{"compound": "tetragonal Cs2SeBr4Cl2", "space_group": "I4/mmm, #139", "method": "r²SCAN+rVV10", "vibrational contribution to the free energy at 50 K [meV atom⁻¹]": 18, "vibrational contribution to the free energy at 100 K [meV atom⁻¹]": 10, "vibrational contribution to the free energy at 200 K [meV atom⁻¹]": -22, "vibrational contribution to the free energy at 298 K [meV atom⁻¹]": -64, "vibrational contribution to the free energy at 600 K [meV atom⁻¹]": -240, "vibrational contribution to the free energy at 1000 K [meV atom⁻¹]": -532}